formula; space group; functional; remark; result
spinel CdIn2O4; Fd-3m; HSE06; -; total magnetic moment per atom 0.0 μ_B/atom
Al4SnS7; Pmn21; r2SCAN; -; "vibrational contribution to the free energy at 50 K 48 meV/atom; vibrational contribution to the free energy at 100 K 46 meV/atom; vibrational contribution to the free energy at 200 K 32 meV/atom; vibrational contribution to the free energy at 298 K 9 meV/atom; vibrational contribution to the free energy at 600 K -101 meV/atom; vibrational contribution to the free energy at 1000 K -304 meV/atom"
monoclinic LaSbO₄; P2₁/c, no. 14; r2SCAN; -; "average La Bader charge 2.22 e; average Sb Bader charge 3.08 e; average O Bader charge -1.33 e"
Mg4NiRh5; P4/mmm; r2SCAN; -; "bare plasma frequency ω_pl 5.64 eV; root-mean-square Fermi velocity 5.74 ×10⁵ m/s; ρ·λ 9.73 ×10⁻¹⁶ Ω m²; ω_p,min 4.26 eV; maximum plasma frequency 6.22 eV; electrical resistivity times electron mean free path (ρ·λ) for transport along the best axis 8.00 ×10⁻¹⁶ Ω m²"
orthorhombic PbTi₂SnO₆; Amm2, no. 38; SevenNet-0 (machine-learned potential); -; lowest zone-center optical phonon frequency (negative if imaginary) 53.99 cm⁻¹
Bi3As; R3m; r2SCAN+rVV10; -; "free-carrier plasma energy without interband screening 1.83 eV; lowest of the three principal unscreened plasma energies 1.73 eV; energy of the lowest plasmon mode 14.86 eV; LSPR quality factor −ε′/ε″ (λ = 633 nm) 0.13; solar absorptance of an opaque sample 30 %; VLT (10 nm film) 8 %"
trigonal Pd₅Cu₄Ge₂Sb; P3m1, no. 156; r2SCAN; doubtful: it includes the strain energy of another functional's geometry; enthalpy of formation -0.2 eV/atom
orthorhombic Pb₂GeSbS₅; Cmc2₁, no. 36; r2SCAN+rVV10; -; average volume per atom 24 Å3/atom